Calculations on BaCaTe₂ [#166] with r²SCAN+rVV10 yield a Ba 5p electron count per atom (filled states) of 6.0, a centroid of the occupied Ba 5p PDOS (E_VBM = 0) of -12.77 eV, a Te 5s electron count per atom (filled states) of 1.8, a centroid of the occupied Te 5s PDOS (E_VBM = 0) of -9.70 eV, a Te 5p electron count per atom (filled states) of 5.4 and a centroid of the occupied Te 5p PDOS (E_VBM = 0) of -1.34 eV.